At the DFT (PBEsol) level, PdTl2 (I4/mcm) shows a unit cell volume of 260.1 Å³ and a number of formula units Z of 4.
According to r2SCAN0, Ba2Sn3O8 (C2/m) has a unit cell volume (26 atoms) of 413.1 Å³.
At the DFT (r2SCAN) level, Sc6O5N (Pmmm) shows a unit cell volume (Z = 1) of 132.5 Å³ and a volume per atom of 11.04 Å³.
At the DFT (r2SCAN) level, Ca2MgMoN4 (Pmn21) shows a unit cell volume of 244.8 Å³ and a number of formula units Z of 2.
At the r2SCAN+rVV10 level, Rb2HgPaCl6 (R3) shows a unit cell volume (hexagonal axes, 30 atoms) of 1175 Å³.
At the DFT (r2SCAN) level, Ca2HgSn (Fm-3m) shows a unit cell volume of 446.1 Å³, a number of formula units Z of 4 and a volume per atom of 27.88 Å³.
At the DFT-LDA level, RuAs4 (C2221) shows a unit cell volume (20 atoms) of 365.1 Å³ and a volume per atom of 18.25 Å³.
At the HSE06+D3 level, VOSe (C2/m) shows a unit cell volume of 758.9 Å³ and a number of atoms in the cell of 48.
According to MACE-MPA-0 (machine-learned potential), Ca2CdSnN (P4/mmm) has a unit cell volume (Z = 1) of 110.8 Å³ and a volume per atom of 22.16 Å³.
According to MACE-MPA-0+D3(BJ) (machine-learned potential), KLiMg3O4 (Cm) has a unit cell volume of 220.5 Å³ and a number of atoms in the cell of 18.
According to PET-MAD-S 1.6 (machine-learned potential), ordered TiSe0.5S0.5 (P-6m2) has a unit cell volume of 64.00 Å³ and a number of atoms in the cell of 4.
According to DFT (PBEsol), ThPb (Pm-3m) has a unit cell volume (Z = 1) of 58.40 Å³.
According to DFT (PBEsol), Sr2Pt3CuSn4 (P-4m2) has a unit cell volume (10 atoms) of 225.2 Å³.
According to DFT (r2SCAN), chalcopyrite CdGeP2 (I-42d) has a unit cell volume of 359.4 Å³ and a number of formula units Z of 4.
At the DFT (r2SCAN) level, Ta2WCP (Cmcm) shows a unit cell volume (20 atoms) of 270.6 Å³.
According to DFT (r2SCAN), B5N2P2As (I-4m2) has a unit cell volume (20 atoms) of 192.8 Å³.
At the BLYP level, NbMo (Cmmm) shows a unit cell volume (4 atoms) of 70.10 Å³.
At the DFT (r2SCAN) level, VW3Rh8 (C2/m) shows a unit cell volume (Z = 2) of 341.5 Å³ and a volume per atom of 14.23 Å³.
At the DFT (r2SCAN) level, ordered Hf0.25Ti0.75N (Cmmm) shows a unit cell volume (16 atoms) of 161.0 Å³.
According to DFT (r2SCAN), Ti3Co2Ga3 (P-62m) has a unit cell volume of 113.7 Å³ and a number of formula units Z of 1.
At the DFT (r2SCAN) level, Co2MnSn (F-43m) shows a unit cell volume (Z = 4) of 223.7 Å³.
According to r2SCANh, LuGaO3 (P63cm) has a unit cell volume of 352.2 Å³ and a number of formula units Z of 6.
At the DFT (r2SCAN) level, CuInGeO4 (I-4) shows a unit cell volume (14 atoms) of 204.7 Å³.
According to DFT (r2SCAN), Ni8Cu6Zn (P-3m1) has a unit cell volume (Z = 1) of 165.3 Å³.